Calculated properties

[r²SCAN] orthorhombic Ba5Ga2 (Ibam, orthorhombic): Ba 5d PDOS at E_F (states/eV/Ba atom) = 0.23, Ga 4s PDOS at E_F (states/eV/Ga atom) = 0.008, Ga 4p PDOS at E_F (states/eV/Ga atom) = 0.35
[r²SCAN] tetragonal SrRh4B4 (P42/n, tetragonal): Sr 4d PDOS at E_F (states/eV/Sr atom) = 0.27, Rh 4d PDOS at E_F (states/eV/Rh atom) = 0.64, B 2p PDOS at E_F (states/eV/B atom) = 0.23
[r2SCAN+rVV10] cubic LaSb3 (Pm-3m, cubic): La 5d PDOS at E_F (states/eV/La atom) = 0.36, La 4f PDOS at E_F (states/eV/La atom) = 0.16, Sb 5s PDOS at E_F (states/eV/Sb atom) = 0.045, Sb 5p PDOS at E_F (states/eV/Sb atom) = 0.49
[r2SCAN+rVV10] cubic PbTe3 (Im-3m, cubic): Pb 6s PDOS at E_F (states/eV/Pb atom) = 0.015, Pb 6p PDOS at E_F (states/eV/Pb atom) = 0.12, Te 5s PDOS at E_F (states/eV/Te atom) = 0.026, Te 5p PDOS at E_F (states/eV/Te atom) = 0.39
[r²SCAN] tetragonal CaAgAl6 (P4/mmm, tetragonal): Ca 3d PDOS at E_F (states/eV/Ca atom) = 0.13, Ag 4d PDOS at E_F (states/eV/Ag atom) = 0.018, Al 3p PDOS at E_F (states/eV/Al atom) = 0.16
[r²SCAN] orthorhombic ScAu4In (Cmmm, orthorhombic): Sc 3d PDOS at E_F (states/eV/Sc atom) = 0.78, Au 5d PDOS at E_F (states/eV/Au atom) = 0.050, In 5s PDOS at E_F (states/eV/In atom) = 0.077, In 5p PDOS at E_F (states/eV/In atom) = 0.30
[r²SCAN] tetragonal Mn3PdPt12 (P4/mmm, tetragonal): Mn 3d PDOS at E_F (states/eV/Mn atom) = 0.16, Pd 4d PDOS at E_F (states/eV/Pd atom) = 0.68, Pt 5d PDOS at E_F (states/eV/Pt atom) = 0.80
[r²SCAN] tetragonal CaFe2As2 (I4/mmm, tetragonal): Ca 3d PDOS at E_F (states/eV/Ca atom) = 0.062, Fe 3d PDOS at E_F (states/eV/Fe atom) = 0.16, As 4s PDOS at E_F (states/eV/As atom) = 0.006, As 4p PDOS at E_F (states/eV/As atom) = 0.044
[r²SCAN] rhombohedral HfTi6Sn4 (R-3m, rhombohedral): Hf 5d PDOS at E_F (states/eV/Hf atom) = 0.53, Ti 3d PDOS at E_F (states/eV/Ti atom) = 0.84, Sn 5s PDOS at E_F (states/eV/Sn atom) = 0.010, Sn 5p PDOS at E_F (states/eV/Sn atom) = 0.15
[r²SCAN] Sr2RhIr3Si4 (P-4m2): Sr 4d PDOS at E_F (states/eV/Sr atom) = 0.36, Rh 4d PDOS at E_F (states/eV/Rh atom) = 0.24, Ir 5d PDOS at E_F (states/eV/Ir atom) = 0.42, Si 3p PDOS at E_F (states/eV/Si atom) = 0.34
[r²SCAN] monoclinic W2MoAl8 (C2/m, monoclinic): W 5d PDOS at E_F (states/eV/W atom) = 0.12, Mo 4d PDOS at E_F (states/eV/Mo atom) = 0.057, Al 3p PDOS at E_F (states/eV/Al atom) = 0.022
[r²SCAN] tetragonal SrPtSnSi2 (I4mm, tetragonal): Sr 4d PDOS at E_F (states/eV/Sr atom) = 0.17, Pt 5d PDOS at E_F (states/eV/Pt atom) = 0.21, Sn 5s PDOS at E_F (states/eV/Sn atom) = 0.021, Sn 5p PDOS at E_F (states/eV/Sn atom) = 0.37, Si 3p PDOS at E_F (states/eV/Si atom) = 0.30
[r²SCAN] tetragonal Sc4HfAu5 (P4/mmm, tetragonal): Sc 3d PDOS at E_F (states/eV/Sc atom) = 0.78, Hf 5d PDOS at E_F (states/eV/Hf atom) = 1.20, Au 5d PDOS at E_F (states/eV/Au atom) = 0.10
[r²SCAN] tetragonal ZrTaV2Ge2 (P4mm, tetragonal): Zr 4d PDOS at E_F (states/eV/Zr atom) = 0.50, Ta 5d PDOS at E_F (states/eV/Ta atom) = 0.63, V 3d PDOS at E_F (states/eV/V atom) = 0.56, Ge 4s PDOS at E_F (states/eV/Ge atom) = 0.003, Ge 4p PDOS at E_F (states/eV/Ge atom) = 0.067
[r2SCAN+rVV10] monoclinic La6NSe3S2 (C2/m, monoclinic): La 5d PDOS at E_F (states/eV/La atom) = 0.61, La 4f PDOS at E_F (states/eV/La atom) = 0.12, N 2p PDOS at E_F (states/eV/N atom) = 0.038, Se 4p PDOS at E_F (states/eV/Se atom) = 0.059, S 3p PDOS at E_F (states/eV/S atom) = 0.042
[r²SCAN] monoclinic LaZrFe2Ge2C (Cm, monoclinic): La 5d PDOS at E_F (states/eV/La atom) = 0.46, La 4f PDOS at E_F (states/eV/La atom) = 0.051, Zr 4d PDOS at E_F (states/eV/Zr atom) = 0.66, Fe 3d PDOS at E_F (states/eV/Fe atom) = 0.51, Ge 4s PDOS at E_F (states/eV/Ge atom) = 0.011, Ge 4p PDOS at E_F (states/eV/Ge atom) = 0.14
[r2SCAN+rVV10] monoclinic Ba6Sb2PSe (P21/c, monoclinic): Ba 5d PDOS at E_F (states/eV/Ba atom) = 0.40, Sb 5s PDOS at E_F (states/eV/Sb atom) = 0.010, Sb 5p PDOS at E_F (states/eV/Sb atom) = 0.084, P 3p PDOS at E_F (states/eV/P atom) = 0.058, Se 4p PDOS at E_F (states/eV/Se atom) = 0.035
[r²SCAN] orthorhombic NbFeAl (Imma, orthorhombic): Nb 4d PDOS at E_F (states/eV/Nb atom) = 0.87, Fe 3d PDOS at E_F (states/eV/Fe atom) = 0.63, Al 3p PDOS at E_F (states/eV/Al atom) = 0.15
[r²SCAN] trigonal TaNb3C2As2 (P3m1, trigonal): Ta 5d PDOS at E_F (states/eV/Ta atom) = 0.43, Nb 4d PDOS at E_F (states/eV/Nb atom) = 0.54, C 2p PDOS at E_F (states/eV/C atom) = 0.077, As 4s PDOS at E_F (states/eV/As atom) = 0.015, As 4p PDOS at E_F (states/eV/As atom) = 0.15
[r²SCAN] tetragonal Zr2Ni2Rh4B (I4/mmm, tetragonal): Zr 4d PDOS at E_F (states/eV/Zr atom) = 0.10, Ni 3d PDOS at E_F (states/eV/Ni atom) = 0.97, Rh 4d PDOS at E_F (states/eV/Rh atom) = 0.61, B 2p PDOS at E_F (states/eV/B atom) = 0.083
[r²SCAN] rhombohedral Sr2CaPt7Al2 (R-3m, rhombohedral): Sr 4d PDOS at E_F (states/eV/Sr atom) = 0.30, Ca 3d PDOS at E_F (states/eV/Ca atom) = 0.16, Pt 5d PDOS at E_F (states/eV/Pt atom) = 0.26, Al 3p PDOS at E_F (states/eV/Al atom) = 0.37
[r²SCAN] hexagonal NiGa (P6/mmm, hexagonal): Ni 3d PDOS at E_F (states/eV/Ni atom) = 0.43, Ga 4s PDOS at E_F (states/eV/Ga atom) = 0.025, Ga 4p PDOS at E_F (states/eV/Ga atom) = 0.25
[r²SCAN] orthorhombic BaCuVS3 (Cmcm, orthorhombic): Ba 5d PDOS at E_F (states/eV/Ba atom) = 0.006, Cu 3d PDOS at E_F (states/eV/Cu atom) = 0.073, V 3d PDOS at E_F (states/eV/V atom) = 0.26, S 3p PDOS at E_F (states/eV/S atom) = 0.046
[r²SCAN] orthorhombic YMg5Rh2 (Immm, orthorhombic): Y 4d PDOS at E_F (states/eV/Y atom) = 0.75, Rh 4d PDOS at E_F (states/eV/Rh atom) = 0.37